We ran PET-OMAD-S (machine-learned potential) on WV2TaC4 (Pmm2) and found that its unit cell volume (Z = 1) is 78.02 Å³.
When monoclinic Bi$_3$SbS$_4$Te$_2$ (Cm) is calculated with r²SCAN+D3(BJ), the conventional cell volume (20 atoms) is 565.3 Å³.
We ran GGA-PBE on CrBe2 (P63/mmc) and found that its volume of the unit cell is 108.5 Å³ and its number of formula units Z is 4.
When orthorhombic RbPu$_2$Br$_7$ (Cmmm) is calculated with r²SCAN+rVV10, the cell volume (Z = 2) is 755.2 Å³.
When monoclinic InTaOBr$_4$ (C2) is calculated with r²SCAN+rVV10, the unit cell volume is 371.8 Å³, the number of formula units Z is 2 and the volume per atom is 26.56 Å³.
When KBaSb (Pnma) is calculated with r²SCAN, the unit-cell volume (12 atoms) is 494.2 Å³.
We ran mBEEF on cubic K$_2$TiTeO$_6$ (Fm$\bar{3}$m) and found that its volume of the unit cell (40 atoms) is 482.3 Å³ and its volume per atom is 12.06 Å³.
We ran SCAN on tetragonal Ba$_2$TiSnO$_6$ (P4/mmm) and found that its cell volume (10 atoms) is 134.1 Å³.
We ran GGA-PBE on tetragonal Ba$_2$HfPbO$_6$ (P4/mmm) and found that its volume of the conventional unit cell is 154.7 Å³ and its number of atoms in the cell is 10.
When tetragonal PdPt$_8$Pb (I4/mmm) is calculated with r²SCAN, the unit cell volume is 639.2 Å³ and the number of atoms in the cell is 40.
When orthorhombic KNd$_2$NiO$_5$ (Immm) is calculated with r²SCAN+U, the unit cell volume (Z = 2) is 259.0 Å³.
We ran DFT-LDA on AlGaSeSTe (Cc) and found that its unit cell volume is 514.5 Å³ and its number of formula units Z is 4.
We ran rVV10 on triclinic HfZrS$_2$Se$_2$ (P1) and found that its volume of the unit cell is 585.5 Å³ and its number of formula units Z is 4.
We ran PET-OMat-S (machine-learned potential) on tetragonal Ru$_2$TiCN$_2$ (I4/mmm) and found that its volume of the unit cell is 118.7 Å³ and its number of atoms in the cell is 12.
When Rb2NpPuO6 (Fm-3m) is calculated with r²SCAN, the cell volume (Z = 4) is 642.8 Å³.
We ran GGA-PBEsol on δ-MoN (P63mc) and found that its volume of the unit cell (16 atoms) is 157.3 Å³.
When trigonal Co$_3$Ag$_4$Cu$_5$ (P3m1) is calculated with HSE, the volume of the conventional unit cell is 171.5 Å³ and the number of formula units Z is 1.
When cubic zirconium carbide is calculated with DFT-LDA, the unit-cell volume (8 atoms) is 99.98 Å³ and the volume per atom is 12.50 Å³.
When rhombohedral Be$_3$AlN$_3$ (R3m) is calculated with r²SCAN, the volume of the conventional unit cell (hexagonal axes, 21 atoms) is 165.5 Å³.
We ran PBE+D3(BJ) on TaWS2Se2 (P3m1) and found that its volume of the unit cell (Z = 1) is 115.8 Å³.
When cubic K$_3$NbSe$_4$ (I$\bar{4}$3m) is calculated with r²SCAN, the cell volume (Z = 2) is 519.5 Å³.
When tetragonal SrZnRuO$_4$ (I4mm) is calculated with GGA-PBEsol, the unit cell volume is 174.1 Å³ and the number of formula units Z is 2.
When Nb2OF8 (P2/c) is calculated with r²SCAN+rVV10, the cell volume V (Z = 4) is 623.5 Å³ and the volume per atom is 14.17 Å³.
When cubic Co$_3$InN (Pm$\bar{3}$m) is calculated with r²SCAN, the unit cell volume (Z = 1) is 55.70 Å³ and the volume per atom is 11.14 Å³.
When monoclinic Bi$_4$Ga$_2$O$_9$ (P2$_1$/c) is calculated with r²SCAN, the unit cell volume (Z = 4) is 975.0 Å³.
When hexagonal Pd$_4$ZnPb (P$\bar{6}$m2) is calculated with GGA-PBE, the conventional cell volume is 100.7 Å³ and the number of formula units Z is 1.
We ran HSE on monoclinic sodium antimonite (C2/c) and found that its volume of the unit cell is 262.6 Å³ and its number of atoms in the cell is 16.
When NaCl-type aluminum arsenide is calculated with PET-OMAD-S (machine-learned potential), the volume of the unit cell is 144.1 Å³ and the number of formula units Z is 4.
We ran PET-OMat-S (machine-learned potential) on orthorhombic Sr$_2$Pd$_2$Ga (Fdd2) and found that its unit cell volume is 994.1 Å³ and its number of atoms in the cell is 40.
When orthorhombic RbBe$_2$CN$_3$ (Amm2) is calculated with r²SCAN+rVV10, the volume of the unit cell (14 atoms) is 198.9 Å³.
We ran MACE-MPA-0 (machine-learned potential) on rhombohedral LaAsAl$_2$O$_6$ (R32) and found that its cell volume V (hexagonal axes) is 321.8 Å³ and its number of formula units Z is 3.
We ran r²SCAN on monoclinic VW$_2$ (P2$_1$/m) and found that its unit cell volume is 90.56 Å³, its number of formula units Z is 2 and its volume per atom is 15.09 Å³.